crystal	space group	method	mean energy for a set of vacant lattice sites [eV]
ZrNi$_{5}$	No. 191	r²SCAN	1.75
Y$_{2}$AlSi$_{2}$	No. 127	r²SCAN	1.47
Fe$_{5}$AlSi$_{4}$	No. 123	r²SCAN	1.30
Fe$_{3}$Co$_{5}$	No. 65	r²SCAN	1.84
UMn$_{4}$Al$_{8}$	No. 139	r²SCAN	1.92
Ti$_{2}$Si$_{3}$	No. 69	r²SCAN	1.38
ErTiSi	No. 129	r²SCAN	2.54